Compound  Symmetry  Functional  Result
NaICl<sub>4</sub>  C2/c  HSE06  calculated VBM–CBM gap 3.38 eV
Cs<sub>2</sub>Pd<sub>3</sub>S<sub>4</sub>  Fmmm  r2SCAN+rVV10 shifted to the HSE06 gap  calculated absorption threshold measured from the band-gap energy 0.14 eV; direct-transition absorption onset at α = 10 × 10⁴ cm⁻¹ 2.72 eV; optical absorption coefficient for vertical transitions at a wavelength of 589 nm 0.00 per μm; ideal PCE at 0.5 μm absorber thickness (direct transitions only) 11.7 %